Calculated properties

Sr2Ni2SnSi3 [Cm] by SOGGA11 (remark: doubtful: it includes the strain energy of another functional's geometry) => mixing enthalpy with respect to Cmcm SrNiSi2 and Cmcm SrNiSn2 26.19 meV/atom